Formula, Symmetry, Functional, Unit cell volume (8 atoms) [Å³]
Ga4PAs2Sb, P3m1, optB88-vdW, 200.2